Within DFT (r2SCAN), Au6Ba2GaZn in R-3m is found to have a n(Ba 5p) per atom summed over filled states of 6.0, a normalized first moment of the occupied Ba 5p projected density of states about EF of -14.21 eV, a n(Au 5d) per atom summed over filled states of 9.8, a normalized first moment of the occupied Au 5d projected density of states about EF of -4.61 eV, a n(Zn 3d) per atom summed over filled states of 10 and a normalized first moment of the occupied Zn 3d projected density of states about EF of -7.59 eV.
CuRhYZr in F-43m was studied in DFT (r2SCAN), where its n(Cu 3d) per atom summed over filled states equals 9.7 and its normalized first moment of the occupied Cu 3d projected density of states about EF equals -3.33 eV.
TiMnB4 in P6/mmm was studied in DFT (r2SCAN), where its n(Ti 3d) per atom summed over filled states equals 2.9, its normalized first moment of the occupied Ti 3d projected density of states about EF equals -3.48 eV, its n(Mn 3d) per atom summed over filled states equals 5.7, its normalized first moment of the occupied Mn 3d projected density of states about EF equals -3.22 eV, its n(B 2p) per atom summed over filled states equals 2.6 and its normalized first moment of the occupied B 2p projected density of states about EF equals -5.73 eV.
SrMgZn2F8 in Cmmm was studied in DFT (r2SCAN), where its n(Zn 3d) per atom summed over filled states equals 10, its centroid of the occupied Zn 3d PDOS (E_VBM = 0) equals -2.64 eV, its n(F 2p) per atom summed over filled states equals 5.8 and its centroid of the occupied F 2p PDOS (E_VBM = 0) equals -2.03 eV.